Computed values

RPBE run on Ca2NF (space group I41/amd, #141), compare: mixture finished: electronic band gap from the Hammer–Hansen–Nørskov (RPBE) functional = 1.77 eV
RPBE run on Ag4Mg (space group I4/m, #87), compare: elements finished: electronic band gap from the Hammer–Hansen–Nørskov (RPBE) functional = 0.00 eV